{"compound": "tetragonal BaCuF4", "space_group": "No. 140", "method": "r2SCAN", "energy above hull [meV/atom]": 20, "cohesive energy [eV/atom]": 4.59, "density [g/cm³]": 4.68}
{"compound": "CsInNpBr6", "space_group": "P312", "method": "r2SCAN+U", "energy above hull [meV/atom]": 123, "density [g/cm³]": 3.89}
{"compound": "monoclinic Mg2ZnTe3", "space_group": "No. 9", "method": "r2SCAN+rVV10", "energy above hull [meV/atom]": 14, "cohesive energy [eV/atom]": 2.99, "density [g/cm³]": 4.35, "formation energy with spin-orbit coupling [eV/atom]": -0.841}
{"compound": "tetragonal Ba2CuIrO6", "space_group": "No. 87", "method": "r2SCAN", "energy above hull [meV/atom]": 14, "cohesive energy [eV/atom]": 5.01, "density [g/cm³]": 7.81, "formation energy with spin-orbit coupling [eV/atom]": -1.802}
{"compound": "Cs3Dy2TmSe6", "space_group": "C2/m", "method": "r2SCAN+rVV10", "remark": "4f levels left out", "energy above hull [meV/atom]": 2, "density [g/cm³]": 6.01}
{"compound": "monoclinic TlCdBr2F", "space_group": "No. 11", "method": "r2SCAN+rVV10", "energy above hull [meV/atom]": 50, "cohesive energy [eV/atom]": 2.92, "density [g/cm³]": 6.15, "formation energy with spin-orbit coupling [eV/atom]": -1.377}
{"compound": "tetragonal manganese(III) fluoride (MnF3)", "space_group": "No. 136", "experiment": "MnF3 (triclinic, distorted rhombohedral, P-1): density 3.66 g/cm³ (powder, X-ray diffraction)", "method": "r2SCAN+U", "energy above hull [meV/atom]": 45, "density [g/cm³]": 3.66}
{"compound": "hexagonal Hg3AsS4Cl", "space_group": "No. 186", "method": "r2SCAN+rVV10", "energy above hull [meV/atom]": 8, "cohesive energy [eV/atom]": 2.44, "density [g/cm³]": 6.43, "formation energy with spin-orbit coupling [eV/atom]": -0.344}
{"compound": "cubic Ca6NbO8", "space_group": "No. 225", "method": "r2SCAN", "energy above hull [meV/atom]": 53, "cohesive energy [eV/atom]": 5.92, "density [g/cm³]": 3.58}
{"compound": "K2WOCl5", "space_group": "I4mm", "method": "r2SCAN+U+rVV10", "energy above hull [meV/atom]": 0.0, "density [g/cm³]": 3.39}
{"compound": "triclinic RbHgPd2F8", "space_group": "No. 2", "method": "r2SCAN", "energy above hull [meV/atom]": 82, "cohesive energy [eV/atom]": 3.10, "density [g/cm³]": 5.44, "formation energy with spin-orbit coupling [eV/atom]": -1.726}
{"compound": "Te2SeO7", "space_group": "Pmn21", "experiment": "density 4.82 g/cm³ (directly measured density, not X-ray)", "method": "r2SCAN+rVV10", "energy above hull [meV/atom]": 37, "cohesive energy [eV/atom]": 3.70, "density [g/cm³]": 4.92, "formation energy with spin-orbit coupling [eV/atom]": -0.926}
{"compound": "orthorhombic ZnIBr", "space_group": "No. 46", "method": "r2SCAN+rVV10", "energy above hull [meV/atom]": 31, "cohesive energy [eV/atom]": 2.35, "density [g/cm³]": 4.40, "formation energy with spin-orbit coupling [eV/atom]": -0.801}
{"compound": "orthorhombic CsSc3F10", "space_group": "No. 51", "method": "r2SCAN", "energy above hull [meV/atom]": 0.0, "cohesive energy [eV/atom]": 5.66, "density [g/cm³]": 3.66}
{"compound": "Gd2NBr3", "space_group": "P-1", "method": "r2SCAN+rVV10", "energy above hull [meV/atom]": 0.0, "cohesive energy [eV/atom]": 5.07, "density [g/cm³]": 5.97}
{"compound": "orthorhombic KLaSi(CN2)4", "space_group": "No. 18", "method": "r2SCAN", "energy above hull [meV/atom]": 27, "cohesive energy [eV/atom]": 5.83, "density [g/cm³]": 2.44}